Computed values

- hexagonal close-packed Os(0001) on rhombohedral NaScO2(0001): r²SCAN+rVV10 (remark: this method failed a lab check: work of separation) work of separation 0.62 J/m²
- tetragonal SnF4(001) on cubic BaO(100): r²SCAN+rVV10 work of separation 0.575 J/m², shortest distance across 2.76 Å, interface dipole 3.60 eV
- Ag(001)/orthorhombic perovskite-structured CaSnO3(001) stack: r²SCAN+rVV10 (remark: this method failed a lab check: a work of adhesion's change between two substrates) work of separation 1.07 J/m², work of adhesion (at most twice the metal's surface energy) 1.07 J/m², contact angle 100 degrees
- rhombohedral SrSn2As2(0001) on cubic GaP(110): r²SCAN+rVV10 (remark: this method failed a lab check: work of separation) work of separation 0.53 J/m²